DFT results

ThPuCl₆ [R-3] was studied in r2SCAN+rVV10, where its electron mass m* in the basal (ab) plane equals 14 m_0 and its electron effective mass me* along the c direction equals 14 m_0.
Within BEEF-vdW, RbMgSbI₆ [P312] is found to have a lowest zone-center optical phonon frequency (negative if imaginary) of 23.16 1/cm.
Within PBEsol, GaBi [P2/m] is found to have an atomic volume of 25.0 A^3/atom.
Within r2SCAN, Ti₄VIn₃ [I4/mmm] (uniaxial strain ε = +1% along [100]) is found to have a unit cell dimension c of 13.47 angstrom, a density of 6.795 g/cm³, an average nearest-neighbor distance of 2.806 angstrom, a minimum first-shell distance around Ti of 2.786 angstrom, a maximum first-shell Ti–neighbour separation r_max of 3.263 angstrom and an average transverse strain of -0.365 %.
Within r2SCAN, CoRhZnAl [F-43m] is found to have an atomic volume of 12.6 A^3/atom.
MgF₂ (101) on top of Bi₂O₂Se (112), fit 2 was studied in r2SCAN+rVV10, where its interfacial work of separation equals 0.286 J m-2, its shortest interatomic distance across the interface equals 2.72 angstrom and its interfacial dipole shift equals 0.238 eV.
SrYAgSe2S [Cmcm] was studied in r2SCAN shifted to the HSE06 gap, where its calculated absorption onset relative to the band gap equals 0.43 eV, its photon energy at which the direct absorption coefficient reaches 10 μm⁻¹ equals 3.46 eV, its α at 589 nm (direct transitions only) equals 0.00 per μm and its η_max of an ideal 0.5 μm thick solar cell (direct transitions only) equals 6.4 %.
Within r2SCAN, Sr₃Mg₂Au₄Ga₂ [P-3m1] is found to have a bare conduction-electron plasma energy Ep of 4.39 eV, a minimum unscreened ħω_p over polarizations of 3.55 eV, an energy of the lowest plasmon mode of 3.89 eV, a photon-energy span of the clear window above the plasmon of 0.00 eV, a negative of the ratio of the real to the imaginary part of the permittivity at 633 nm of 0.62 and an αs (opaque sample) of 32 %.
Within r2SCAN, NdNi₄B [P6/mmm] is found to have a CIELAB lightness of 82, a redness (a*) of 1, a b* (CIELAB color) of 5 and a C* value in CIELAB color space of 5.
Within r2SCAN, a (110) slab of YbAu₄ [I4/m] (outermost layer Au, subsurface Au and Yb) is found to have a μ_loc (topmost Yb atoms) of 0.35 μ_B.
Interstitial Li in Te [R-3] was studied in HSE06, where its trap level Et − Ev (0/+) equals 0.89 eV and its trap depth Ec − Et (0/+) equals 0.00 eV.
Sc₂RhIr [P4/mmm] was studied in r2SCAN, where its ε2^inter(0.5 eV) equals 97, its ε2^inter(0.75 eV) equals 81, its ε2^inter(1 eV) equals 47, its ε2^inter(1.25 eV) equals 31, its ε2^inter(1.5 eV) equals 21 and its ε2^inter(2 eV) equals 10.
Ba₆P₂N [P2₁/c] was studied in r2SCAN+rVV10, where its average QTAIM charge of Ba equals 0.97 e, its average QTAIM charge of P equals -1.94 e and its average QTAIM charge of N equals -1.81 e.
Within r2SCAN+U shifted to the HSE06 gap, YMnF₅ [C2/c] is found to have a photon energy at which the direct absorption coefficient reaches 1 μm⁻¹ of 6.80 eV, a calculated absorption onset relative to the band gap of 1.29 eV, a photon energy at which the direct absorption coefficient reaches 10 μm⁻¹ of 7.94 eV, an α at 589 nm (direct transitions only) of 0.00 per μm and a η_max of an ideal 0.5 μm thick solar cell (direct transitions only) of 0.0 %.
Within r2SCAN, Y₅Pd₂Sb [I4/mcm] is found to have a number of electrons per f.u. not assigned to any atom of 0.26.
K₂Cu₂ZrTe₄ [C222] was studied in r2SCAN+rVV10, where its average QTAIM charge of K equals 0.81 e, its average QTAIM charge of Cu equals 0.12 e, its average QTAIM charge of Zr equals 1.64 e and its average QTAIM charge of Te equals -0.88 e.
In₂Ta₃Se₆ [P-6m2] was studied in r2SCAN+rVV10, where its sliding barrier ΔE_slide equals 1.60 meV Å⁻² and its sliding energy barrier (higher value if there are two interlayer gaps) equals 1.60 meV Å⁻².
Within an estimate of Ce³⁺'s light (r2SCAN+U ΔSCF and a learned potential's force constants, scaled to measurement), LaOBr [P4/nmm] is found to have an estimated Ce³⁺ 5d→4f emission energy of 2.99 eV.
Within r2SCAN, MnFeNiSi [F-43m] is found to have a shortest Mn–Fe distance of 2.44 angstrom and a shortest Ni–Si distance of 2.44 angstrom.
Within r2SCAN+rVV10, Cs2CuICl6 [I4/mmm] is found to have a principal EFG component Vzz at the Cs site of -0.42 ×10²¹ V/m², a cesium electric field gradient (EFG) asymmetry parameter of 0.00, an absolute value of the nuclear quadrupole coupling constant of cesium of 0.035 MHz, a highest-frequency Cs NQR line of 0.008 MHz, a principal EFG component Vzz at the Cu site of -9.20 ×10²¹ V/m² and a copper electric field gradient (EFG) asymmetry parameter of 0.00.
C6H13N3O11P2Zn2 [P-1] was studied in r2SCAN+rVV10, where its average QTAIM charge of N equals -1.29 e, its average QTAIM charge of H equals 0.40 e, its average QTAIM charge of Zn equals 1.40 e, its average QTAIM charge of C equals 0.68 e, its average QTAIM charge of P equals 3.88 e and its average QTAIM charge of O equals -1.45 e.
CaCu₄P₂ [R-3m] ((0001) biaxial strain, ε = +0.5%) was studied in HSE06, where its atomic volume equals 15.2 A^3/atom.
A missing O atom in SrSnO₃ [Imma] (at (0.25, 0.04, 0.25), Wyckoff 8g, synthesis conditions most conducive to this defect) was studied in r2SCAN with HSE06 band edges (remark: further charges may be stable; The perfect crystal gains by a distortion that a defect or a carrier set off in another calculation, so it is probably unstable at 0 K, and these numbers are for the undistorted form), where its defect formation energy E^f for a mid-gap Fermi level equals -0.45 eV.
Within r2SCAN, Ca₂MgAuN [P4/mmm] is found to have a principal EFG component Vzz at the Ca site of -8.05 ×10²¹ V/m², a calcium electric field gradient (EFG) asymmetry parameter of 0.18, an absolute value of the nuclear quadrupole coupling constant of calcium of 7.94 MHz, a highest-frequency Ca NQR line of 1.70 MHz, a principal EFG component Vzz at the Mg site of -5.44 ×10²¹ V/m² and a magnesium electric field gradient (EFG) asymmetry parameter of 0.00.